DFT results

Compound	Space group	Case	Functional	Remark	Result
Pd2Ge	P4/nmm	+1.2% biaxial strain in the (001) plane	r2SCAN meta-GGA	-	electronic density of states near the Fermi level (within about 0.2 eV) 0.185 states/eV per atom; strain energy per atom 3.088 meV/atom; mean in-plane stress σ∥ (positive = tensile) 2.652 GPa
Cu2PS4	I-42m	-	r²SCAN+D3(BJ)-ATM	-	electronic density of states near the Fermi level (within about 0.2 eV) 0.901 states/eV per atom
Ti2CoAl4	Cm	-	GGA-PBEsol	-	electronic density of states near the Fermi level (within about 0.2 eV) 0.718 states/eV per atom
Ti2Fe	I4/mmm	+1% biaxial strain in the (110) plane	GGA-PBEsol	-	electronic density of states near the Fermi level (within about 0.2 eV) 1.202 states/eV per atom; average vF 2.432 10⁵ m/s; strain energy per atom 1.352 meV/atom; mean in-plane stress σ∥ (positive = tensile) 2.179 GPa
Sc3Si5	P-62m	-	LAK	-	electronic density of states near the Fermi level (within about 0.2 eV) 0.345 states/eV per atom
Ni4RhAl5	P4/mmm	-	r2SCAN meta-GGA	-	electronic density of states near the Fermi level (within about 0.2 eV) 0.371 states/eV per atom
Ta4Rh	I4/m	-	optB88-vdW	-	electronic density of states near the Fermi level (within about 0.2 eV) 0.701 states/eV per atom
ZrVNbN3	P3m1	-	PBEsol+SOC	-	electronic density of states near the Fermi level (within about 0.2 eV) 0.615 states/eV per atom
KNp2Te6	Immm	-	GGA-PBEsol	-	electronic density of states near the Fermi level (within about 0.2 eV) 1.742 states/eV per atom; spin polarisation in the vicinity of the Fermi level 91.72 %
WVSiGe	Pmm2	-	v2-sregTM	-	electronic density of states near the Fermi level (within about 0.2 eV) 0.630 states/eV per atom
MgMnSn	P4/nmm	-	DFT-LDA	-	electronic density of states near the Fermi level (within about 0.2 eV) 0.839 states/eV per atom; spin polarisation in the vicinity of the Fermi level -26.47 %; largest local magnetic moment (spin contribution) 3.114 μ_B
YbCo2Ga2	I4/mmm	-3% biaxial strain in the (001) plane	DFT-LDA	-	electronic density of states near the Fermi level (within about 0.2 eV) 0.747 states/eV per atom; strain energy per atom 3.573 meV/atom; mean in-plane stress σ∥ (positive = tensile) -1.473 GPa
PtTe	R-3m	+1.2% uniaxial strain along [1-100]	vdW-DF3-opt1	-	electronic density of states near the Fermi level (within about 0.2 eV) 0.472 states/eV per atom; average vF 7.886 10⁵ m/s
BaCuP	P63/mmc	-	PBEsol+D3(BJ)	-	electronic density of states near the Fermi level (within about 0.2 eV) 0.195 states/eV per atom
TiSTe	P-6m2	at 4.5 GPa	DFT-LDA	-	electronic density of states near the Fermi level (within about 0.2 eV) 0.853 states/eV per atom; largest local magnetic moment (spin contribution) 0.000 μ_B
LiYbAg2Sb2	P-3m1	-	r²SCAN+SOC	doubtful: the average over energy may be far from the value at the Fermi level itself, and can even change the other way	electronic density of states near the Fermi level (within about 0.2 eV) 1.799 states/eV per atom
2H-TaS2	-	+2.4% uniaxial strain along [1-100]	OFR2	-	electronic density of states near the Fermi level (within about 0.2 eV) 0.807 states/eV per atom
V5IrSi2	P-4m2	-	SCAN	-	electronic density of states near the Fermi level (within about 0.2 eV) 0.620 states/eV per atom
Ti3SiB	Cmcm	at 6 GPa	r2SCAN meta-GGA	-	electronic density of states near the Fermi level (within about 0.2 eV) 0.624 states/eV per atom
Rh3Te4	C2/m	on the lattice of Ti3Te4	r2SCAN meta-GGA	-	electronic density of states near the Fermi level (within about 0.2 eV) 0.361 states/eV per atom
CaIn2As	P4/mmm	-	AM05	-	electronic density of states near the Fermi level (within about 0.2 eV) 0.390 states/eV per atom; average vF 7.966 10⁵ m/s
Ta4Pt5Pd	P4/mmm	-	HSE06 hybrid DFT	-	electronic density of states near the Fermi level (within about 0.2 eV) 0.496 states/eV per atom
CoNi7	I4/mmm	-	r2SCAN meta-GGA	-	electronic density of states near the Fermi level (within about 0.2 eV) 1.145 states/eV per atom; spin polarisation in the vicinity of the Fermi level -76.66 %; largest local magnetic moment (spin contribution) 1.919 μ_B
ordered GeSSe0.5Te0.5	Cm	at 1 GPa	r²SCAN+D3(BJ)	-	electronic density of states near the Fermi level (within about 0.2 eV) 0.302 states/eV per atom
Nb2TiSiC4	P3m1	-	OFR2	-	electronic density of states near the Fermi level (within about 0.2 eV) 0.475 states/eV per atom
In3GaAs3Sb	P4/mmm	-	r²SCAN+rVV10	-	electronic density of states near the Fermi level (within about 0.2 eV) 0.499 states/eV per atom
Mg6In2N	Fm-3m	-	r²SCAN+D3(BJ)	doubtful	electronic density of states near the Fermi level (within about 0.2 eV) 0.359 states/eV per atom
ordered ScAs0.25Sb0.75	Cmmm	-	HSE06 hybrid DFT	-	electronic density of states near the Fermi level (within about 0.2 eV) 0.098 states/eV per atom; arithmetic mean of the Voigt and Reuss shear moduli 44.50 GPa; E_VRH 111.7 GPa; Poisson's ratio (Voigt–Reuss–Hill average) 0.255; longitudinal acoustic velocity (polycrystalline average) 5.021 km/s; transverse sound velocity vt of the polycrystalline aggregate 2.881 km/s
FeCo5Al4	P4/mmm	at 5 GPa	r2SCAN meta-GGA	-	electronic density of states near the Fermi level (within about 0.2 eV) 0.250 states/eV per atom; spin polarisation in the vicinity of the Fermi level 47.40 %; largest local magnetic moment (spin contribution) 2.977 μ_B
(100) Ti2Nb3N5 surface	C2/m	10.2 Å film	mBEEF	-	electronic density of states near the Fermi level (within about 0.2 eV) 0.401 states/eV per atom
(001) Ag4Cu surface	C2/c	6.9 Å film	r2SCAN meta-GGA	-	electronic density of states near the Fermi level (within about 0.2 eV) 0.308 states/eV per atom
ordered Ge0.5Si1.5C3	Cm	-	DFT-LDA	-	electronic density of states near the Fermi level (within about 0.2 eV) 0.164 states/eV per atom